Calculated properties

[HSE06 + spin-orbit coupling] In0.125Al0.875N/Al0.4375Ga0.5625N on AlN(0001): conduction band step from the first layer to the second layer = -0.054 eV, calculated band gap Eg of the first layer = 4.462 eV, calculated band gap Eg of the second layer = 4.265 eV
[a dielectric-dependent hybrid + spin-orbit coupling] Ba₀.₅Pb₀.₅Sn₀.₅Ti₀.₅O₃/SrZrO₃ interface (substrate: Ba₀.₅Pb₀.₅Sn₀.₅Ti₀.₅O₃(001)) (remark: this method failed a lab check: barrier for electrons): conduction band step from the first layer to the second layer = 1.113 eV
[HSE06 + spin-orbit coupling] GaAsP (6.25% P)/AlGaAs (68.75% Al) interface (substrate: GaAs(001)): conduction band step from the first layer to the second layer = 0.223 eV, valence band step from the second layer to the first layer = 0.377 eV, calculated band gap Eg of the first layer = 1.354 eV, calculated band gap Eg of the second layer = 1.954 eV
[HSE06 + spin-orbit coupling] Al0.625Ga0.375As/AlAs0.875P0.125 on GaAs(001): conduction band step from the first layer to the second layer = -0.257 eV, valence band step from the second layer to the first layer = 0.276 eV, calculated band gap Eg of the first layer = 1.955 eV, calculated band gap Eg of the second layer = 1.974 eV
[HSE06 + spin-orbit coupling] AlGaP (43.75% Al)/In₀.₂₅Al₀.₃₁₂₅Ga₀.₄₃₇₅P interface (substrate: Al₀.₄₃₇₅Ga₀.₅₆₂₅P(001)): conduction band step from the first layer to the second layer = 0.003 eV, valence band step from the second layer to the first layer = -0.215 eV, calculated band gap Eg of the first layer = 2.235 eV, calculated band gap Eg of the second layer = 2.023 eV
[HSE06 + spin-orbit coupling] InAlN (12.5% In)/InGaN (12.5% In) interface (substrate: GaN(0001)): conduction band step from the first layer to the second layer = -0.995 eV, calculated band gap Eg of the first layer = 4.338 eV, calculated band gap Eg of the second layer = 2.746 eV
[HSE06 + spin-orbit coupling] SiGe (25% Ge)/SiGe (84.375% Ge) interface (substrate: Si₀.₇₅Ge₀.₂₅(110)): conduction band step from the first layer to the second layer = 0.179 eV, valence band step from the second layer to the first layer = -0.633 eV, calculated band gap Eg of the first layer = 1.04 eV, calculated band gap Eg of the second layer = 0.581 eV
[HSE06 + spin-orbit coupling] Al₀.₄₃₇₅Ga₀.₅₆₂₅P₀.₆₈₇₅Sb₀.₃₁₂₅/InGaAs (18.75% In) interface (substrate: GaAs(001)): conduction band step from the first layer to the second layer = -0.403 eV, valence band step from the second layer to the first layer = -0.071 eV, calculated band gap Eg of the first layer = 1.509 eV, calculated band gap Eg of the second layer = 1.035 eV